Calculated properties

| Compound | Symmetry | Method | Remark | Result |
|---|---|---|---|---|
| SrCrSn2F8 | Pmmm | r2SCAN+U | - | energy above the convex hull 163 meV per atom; calculated density 4.76 g/cm3; E_form (SOC) -2.827 eV per atom |
| Rb3PbCr2Br9 | Cm | r2SCAN+U+rVV10 | - | energy above the convex hull 43 meV per atom; calculated density 4.39 g/cm3; E_form (SOC) -1.358 eV per atom |
| TlNpVO6 | C2 | DFT-r2SCAN | - | energy above the convex hull 15 meV per atom; energy of cohesion 5.61 eV per atom; calculated density 5.94 g/cm3; E_form (SOC) -2.472 eV per atom |
| LaCuZnFeO6 | Pc | r2SCAN+U | - | energy above the convex hull 155 meV per atom; calculated density 6.26 g/cm3 |
| K3NdSm2S6 | C2/m | r2SCAN+rVV10 | 4f levels left out | energy above the convex hull 1 meV per atom; calculated density 3.88 g/cm3 |
| Y3AlO | Cmcm | DFT-r2SCAN | - | energy above the convex hull 36 meV per atom; energy of cohesion 5.21 eV per atom; calculated density 4.75 g/cm3 |
| PaPuN2Se | I4mm | DFT-r2SCAN | - | energy above the convex hull 0.0 meV per atom; energy of cohesion 6.27 eV per atom; calculated density 10.44 g/cm3; E_form (SOC) -1.938 eV per atom |
| CsTlZrCl6 | P-31c | r2SCAN+rVV10 | - | energy above the convex hull 86 meV per atom; energy of cohesion 3.91 eV per atom; calculated density 3.35 g/cm3; E_form (SOC) -2.006 eV per atom |
| NaCuC2 | P4/mmm | DFT-r2SCAN | - | energy above the convex hull 283 meV per atom; energy of cohesion 4.77 eV per atom; calculated density 2.69 g/cm3 |
| CrPu(BO3)2 | R-3 | r2SCAN+U | - | energy above the convex hull 10 meV per atom; calculated density 6.38 g/cm3; E_form (SOC) -2.863 eV per atom |
| TbPSe4 | P-1 | r2SCAN+rVV10 | 4f levels left out | energy above the convex hull 0.0 meV per atom; calculated density 5.19 g/cm3 |
| Rb3K3HgF8 | R-3m | DFT-r2SCAN | - | energy above the convex hull 14 meV per atom; energy of cohesion 3.48 eV per atom; calculated density 3.77 g/cm3; E_form (SOC) -2.652 eV per atom |
| C4H6O2S4 | P-1 | r2SCAN+rVV10 | - | energy above the convex hull 158 meV per atom; energy of cohesion 4.21 eV per atom; calculated density 1.77 g/cm3 |
| Na2PbNp3S8 | R3m | r2SCAN+rVV10 | - | energy above the convex hull 100 meV per atom; energy of cohesion 4.72 eV per atom; calculated density 5.24 g/cm3; E_form (SOC) -1.503 eV per atom |
| SrCa2Sc6O12 | P-3 | DFT-r2SCAN | - | energy above the convex hull 30 meV per atom; energy of cohesion 6.70 eV per atom; calculated density 4.11 g/cm3 |
| RbLiWBr6 | C2/c | r2SCAN+U+rVV10 | - | energy above the convex hull 51 meV per atom; calculated density 4.18 g/cm3 |
| RaCuFeF7 | C2 | r2SCAN+U | - | energy above the convex hull 0.0 meV per atom; calculated density 5.82 g/cm3; E_form (SOC) -2.890 eV per atom |
| Cs2NaTlF6 | Fm-3m | DFT-r2SCAN | - | energy above the convex hull 0.0 meV per atom; energy of cohesion 3.67 eV per atom; calculated density 5.55 g/cm3; E_form (SOC) -2.679 eV per atom |
| BaCuSi2P3 | P21/m | DFT-r2SCAN | - | energy above the convex hull 8 meV per atom; energy of cohesion 4.22 eV per atom; calculated density 3.80 g/cm3 |
| La2ZnTiO6 | P21/c | DFT-r2SCAN | - | energy above the convex hull 0.0 meV per atom; energy of cohesion 6.38 eV per atom; calculated density 6.54 g/cm3 |
| Li5Mn3O8 | P1 | r2SCAN+U | - | energy above the convex hull 30 meV per atom; calculated density 4.00 g/cm3 |
| FrCuO2 | Cmcm | DFT-r2SCAN | - | energy above the convex hull 0.0 meV per atom; calculated density 5.76 g/cm3; E_form (SOC) -1.102 eV per atom |
| Sr10Al2ClF25 | Fd-3m | DFT-r2SCAN | - | energy above the convex hull 0.0 meV per atom; energy of cohesion 5.40 eV per atom; calculated density 4.35 g/cm3 |
| GaSnMoO6 | P42nm | r2SCAN+U | - | energy above the convex hull 14 meV per atom; calculated density 6.35 g/cm3; E_form (SOC) -2.009 eV per atom |